CoIrPt6 (I4/mmm); DFT-r2SCAN; shear modulus: 100 GPa; E-modulus: 268 GPa; Poisson's coefficient ν: 0.33; crystallographic density Dx: 20.1 g/cm3; bulk modulus: 270 GPa; Ranganathan–Ostoja-Starzewski anisotropy index: 0.26
SrPd2Al (Pmmn); DFT-r2SCAN; shear modulus: 24.3 GPa; E-modulus: 64.2 GPa; Poisson's coefficient ν: 0.32; crystallographic density Dx: 6.15 g/cm3; bulk modulus: 59.6 GPa; Ranganathan–Ostoja-Starzewski anisotropy index: 0.87
Y3Ni2Ge3 (Cmcm); DFT-r2SCAN; shear modulus: 66.5 GPa; E-modulus: 164 GPa; Poisson's coefficient ν: 0.23; crystallographic density Dx: 6.58 g/cm3; bulk modulus: 101 GPa; Ranganathan–Ostoja-Starzewski anisotropy index: 0.05
K2SnSe3 (P-1); r2SCAN+rVV10; shear modulus: 8.1 GPa; E-modulus: 21.0 GPa; Poisson's coefficient ν: 0.30; crystallographic density Dx: 3.69 g/cm3; bulk modulus: 16.6 GPa; Ranganathan–Ostoja-Starzewski anisotropy index: 1.6; vs measured: density = 3.53 g/cm³ (triclinic, single crystal, calculated from X-ray cell)